r²SCAN+U run on scheelite-type SrCrO4 finished: unit cell volume = 331.9 Å³, number of atoms in the cell = 24
vdW-DF-C09 run on SrLa2Al2 (space group Cmmm, no. 65) finished: unit cell volume (Z = 2) = 324.2 Å³
HSE06 run on Ru3Zn (space group Pmmm, no. 47) finished: unit cell volume (4 atoms) = 53.37 Å³
SCAN run on Bi-I finished: unit cell volume (hexagonal axes) = 211.3 Å³, number of atoms in the cell = 6
PBEsol run on ordered Ta0.2Nb0.8 (space group P-1, no. 2) finished: unit cell volume = 87.80 Å³, number of atoms in the cell = 5
r2SCAN run on RbKBr2 (space group R-3m, no. 166) finished: unit cell volume (hexagonal axes) = 464.8 Å³, number of formula units Z = 3
PBEsol run on MoRu5 (space group P-6m2, no. 187) finished: unit cell volume = 81.91 Å³, number of formula units Z = 1
PBE run on KGaF4 (space group I-4m2, no. 119) finished: unit cell volume = 207.3 Å³, number of atoms in the cell = 12
r2SCAN run on Zr2AuAl3 (space group P6_3/mmc, no. 194) finished: unit cell volume = 211.3 Å³, number of atoms in the cell = 12
EAM (force field) run on ZrTaCo (space group Fmmm) finished: unit cell volume (Z = 8) = 405.9 Å³, volume per atom = 16.91 Å³
r2SCAN run on MgFe2Ni3Sb3 (space group P3m1, no. 156) finished: unit cell volume = 153.5 Å³, number of formula units Z = 1, volume per atom = 17.05 Å³
PBEsol run on ScAlO3 (space group R32) finished: unit cell volume (hexagonal axes, Z = 6) = 301.8 Å³
rev-vdW-DF2 run on Zr2GeAsTe2 (space group P-4m2) finished: unit cell volume = 131.9 Å³, number of atoms in the cell = 6
r2SCAN run on ZnInGeAs3 (space group Cm, no. 8) finished: unit cell volume (Z = 2) = 294.2 Å³, volume per atom = 24.52 Å³
PBEsol run on La2LiAuIn4 (space group Amm2, no. 38) finished: unit cell volume (16 atoms) = 385.4 Å³
HSE06 run on Tl2In3P3S3 (space group Pm, no. 6) finished: unit cell volume = 302.7 Å³, number of formula units Z = 1, volume per atom = 27.52 Å³